We ran r²SCAN on orthorhombic KPdBrF2 (Cmcm) and found that its energy above the convex hull is 40 meV per atom, its E_coh is 3.37 eV per atom, its Fermi-level density of states is 0.23 per eV per atom, its bare linear specific-heat coefficient γb is 2.75 mJ/(mol K²) and its mass per unit volume is 4.67 g/cm³.
When amorphous Hf53Al27Si20 oxide is calculated with r2SCAN+rVV10 (remark: a learned potential made the glass), the phonon entropy Sph (T = 300 K) is 2.08 k_B per atom and the zero point energy EZP is 80.7 meV per atom.
We ran PET-OMat, harmonic, at constant volume, on a structure that the potential relaxed and DFT didn't on monoclinic CuFeHf2O6 (P21/c) and found that its harmonic vibrational heat capacity at T = 298 K using a machine-learning force field (MLFF) is 195 J/(mol K).
When orthorhombic Sr2Si2O5(OH)2·H2O (Fdd2) is calculated with r²SCAN, the Cv (T = 50 K) is 38 J/(mol K), the Cv (T = 100 K) is 102 J/(mol K), the Cv (T = 200 K) is 181 J/(mol K), the Cv (T = 298 K) is 229 J/(mol K), the Cv (T = 600 K) is 309 J/(mol K) and the Cv (T = 1000 K) is 350 J/(mol K).
We ran PBEsol+DMFT on orthorhombic ZnNi5 (Cmmm) (under uniaxial strain of +3% in the [100] direction, other dimensions fixed) and found that its electronic specific-heat coefficient γ is 71.46 mJ/(mol K²).
When cubic TlPdF3 (Pm-3m) is calculated with r²SCAN, the Cv (T = 50 K) is 49.5 J/(mol K), the Cv (T = 100 K) is 80.5 J/(mol K), the Cv (T = 200 K) is 105.5 J/(mol K), the Cv (T = 298 K) is 114.5 J/(mol K), the Cv (T = 600 K) is 122.0 J/(mol K) and the Cv (T = 1000 K) is 123.5 J/(mol K).
We ran PBEsol+DMFT on hexagonal NbCo2 (P63/mmc) and found that its electronic specific-heat coefficient γ is 15.783 mJ/(mol K²). As measured, NbCo2 (MgCu2 type, Fd-3m) has a Sommerfeld coefficient of 18.9 mJ/(mol K²).
When monoclinic Sr8TlIn2 (C2/m) is calculated with r²SCAN, the energy above the convex hull is 0.0 meV per atom, the E_coh is 2.30 eV per atom, the Fermi-level density of states is 0.30 per eV per atom, the bare linear specific-heat coefficient γb is 7.7 mJ/(mol K²), the mass per unit volume is 4.14 g/cm³ and the spin-orbit-corrected formation energy per atom is -0.380 eV per atom.
When glassy In0.75Zn0.25O1.375 is calculated with r2SCAN+rVV10 (remark: a learned potential made the glass), the phonon entropy Sph (T = 300 K) is 2.75 k_B per atom and the zero point energy EZP is 58.8 meV per atom.
When La2MgIr3Sn4 (P-4m2) is calculated with r²SCAN, the energy above the convex hull is 64 meV per atom, the E_coh is 5.04 eV per atom, the Fermi-level density of states is 0.59 per eV per atom, the bare linear specific-heat coefficient γb is 13.9 mJ/(mol K²), the mass per unit volume is 9.88 g/cm³ and the spin-orbit-corrected formation energy per atom is -0.639 eV per atom.
We ran r²SCAN on Sc10Si3Sb3 (P-62m) and found that its energy above the convex hull is 24 meV per atom, its E_coh is 4.74 eV per atom, its Fermi-level density of states is 0.67 per eV per atom, its bare linear specific-heat coefficient γb is 25.3 mJ/(mol K²), its mass per unit volume is 4.40 g/cm³ and its spin-orbit-corrected formation energy per atom is -0.867 eV per atom.
We ran r²SCAN on rhombohedral Y2Fe12Co5 (R-3m) and found that its energy above the convex hull is 86 meV per atom, its E_coh is 4.67 eV per atom, its Fermi-level density of states is 0.67 per eV per atom, its bare linear specific-heat coefficient γb is 29.8 mJ/(mol K²) and its mass per unit volume is 7.40 g/cm³.